Calculations on Sc$_2$O$_2$Se (#164) with r²SCAN yield a calculated density of 4.66 g cm⁻³, a ΔE vs. competing phases of 11 meV per atom and a cohesive energy (E$_{coh}$) of 6.47 eV/atom.

Calculations on AgCuAl (#187) with SevenNet-0 (machine-learned potential) yield a softest optical mode frequency at q = 0 (negative if unstable) of 22.90 cm-1.

Calculations on an yttrium-for-lanthanum substitution (YLa) in LaAuBi$_2$ (#129) (1/8 substitution) with r2SCAN+SOC yield a DOS near E$_F$ (about ±0.4 eV) of 0.349 states/eV per atom.

With r²SCAN, we obtain for TaMnCo$_4$ (#156) an incompressibility of 191 GPa.

With r2SCAN+U+rVV10, we obtain for MnCr$_2$O$_8$ (#147) (at T = 300 K) a κ$_{lat}$ (a axis) of 7.2 W m⁻¹ K⁻¹, a phonon thermal conductivity along b of 7.2 W m⁻¹ K⁻¹ and a κ$_L$ along c of 1.9 W m⁻¹ K⁻¹.

With r2SCAN+U, we obtain for Ca2MnTa2O8 (C2/c) a second-order elastic constant C$_{44}$ of 61.5 GPa, a second-order elastic constant C$_{55}$ of 48.0 GPa, a second-order elastic constant C$_{66}$ of 31.9 GPa, a second-order elastic constant C$_{15}$ of 19.5 GPa, a second-order elastic constant C$_{25}$ of -2.9 GPa and a second-order elastic constant C$_{35}$ of 20.5 GPa.

With r2SCAN+rVV10, we obtain for SrCa$_2$Sb$_2$ (#164) an electron effective mass for density of states calculations of 1.5 m₀, a conduction-band effective DOS at 300 K of 4.5e+19 cm^-3, a CB1–CB2 separation of 0.80 eV, a valence-band hole effective mass of 0.65 m₀, a hole density-of-states effective mass of 0.94 m₀ and an effective density of states in the valence band at 300 K of 2.3e+19 cm^-3.

With r2SCAN+rVV10, we obtain for HfS$_3$(001) with a Ni(110) overlayer (remark: this method failed a lab check: work of separation) a W$_{sep}$ of 2.24 J/m².

With r²SCAN, we obtain for Li4Au3F12 (Im-3) a formation energy per atom of -2.01 eV/atom.

With HSEsol+SOC, we obtain for the (11$\bar{2}$0) face of Rb$_2$LiIrH$_6$ (#164) (8.9 Å slab) a calculated lowest direct bandgap of 2.897 eV.

With r²SCAN, we obtain for YbCl$_2$ (#61) a CBM effective mass of 0.37 m₀.

With r²SCAN, we obtain for CaTa6Sn6 (P6/mmm) a mean Bader charge on calcium atoms of 1.32 e, a mean Bader charge on tantalum atoms of 0.44 e and a mean Bader charge on tin atoms of -0.66 e.

Calculations on Sc5Au4Zn (P4/mmm) with r²SCAN yield a reflection dip wavelength λ$_{dip}$ of 500 nm and a reflectance at the dip of 30 %.

Calculations on ZrRhZnAl (F-43m) with r²SCAN yield an atomic volume of 15.8 Å^3/atom.

Calculations on Nd2Co15Ga2 (R-3m) with r²SCAN yield a n(Nd 5d) per atom summed over filled states of 2.6, an occupied Nd 5d band centre relative to E$_F$ of -2.69 eV, a n(Co 3d) per atom summed over filled states of 7.8, an occupied Co 3d band centre relative to E$_F$ of -2.62 eV, a n(Ga 4s) per atom summed over filled states of 1.3 and an occupied Ga 4s band centre relative to E$_F$ of -7.47 eV.

With r2SCAN+rVV10, we obtain for Ba5YS6 (C2/m) a n(Ba 5p) per atom summed over filled states of 6.0, an occupied Ba 5p band centre relative to E$_F$ of -14.28 eV, a n(Y 4d) per atom summed over filled states of 1.8, a n(S 3p) per atom summed over filled states of 5.3 and an occupied S 3p band centre relative to E$_F$ of -3.90 eV.